## Ca4SSe3 (space group P4/mmm, #123)
GGA-PBEsol results
standard entropy at 298.15 K: 266.16 J/(mol K)

## platinum monoboride (PtB) (space group P-3m1, #164)
r²SCAN results
standard entropy at 298.15 K: 48.44 J/(mol K)

## VMo2 (space group I4/mmm, #139)
PET-OMAD-S (machine-learned potential) results
standard entropy at 298.15 K: 79.83 J/(mol K)

## TaZrB4 (space group P6/mmm)
GGA-PBEsol results
standard entropy at 298.15 K: 80.46 J/(mol K)

## CuPt-ordered Ga2PAs (space group R3m, #160)
r²SCAN results
standard entropy at 298.15 K: 113.84 J/(mol K)

## δ′-NbN (space group P63/mmc), at 2.5 GPa
r²SCAN results
standard entropy at 298.15 K: 30.36 J/(mol K)
experimental value: NbN (phase not stated) at ambient pressure: standard entropy 8.25 cal/(mol K) (298 K)

## HfTiB4 (space group P6/mmm, #191)
GGA-PBEsol results
standard entropy at 298.15 K: 69.12 J/(mol K)

## ScAlN2 (space group R3m, #160)
PET-OMAD-S (machine-learned potential) results
standard entropy at 298.15 K: 53.88 J/(mol K)

## WC-type molybdenum mononitride (MoN)
GGA-PBEsol results
standard entropy at 298.15 K: 37.36 J/(mol K)

## BaCuSb (space group P-6m2, #187)
GGA-PBEsol results
standard entropy at 298.15 K: 132.33 J/(mol K)

## BaCaS2 (space group R-3m, #166)
r²SCAN results
standard entropy at 298.15 K: 135.08 J/(mol K)

## hcp strontium (Sr)
r²SCAN results
standard entropy at 298.15 K: 55.09 J/(mol K)
experimental value: Sr (Fm-3m): standard entropy 54.4 J/(mol K) (298 K)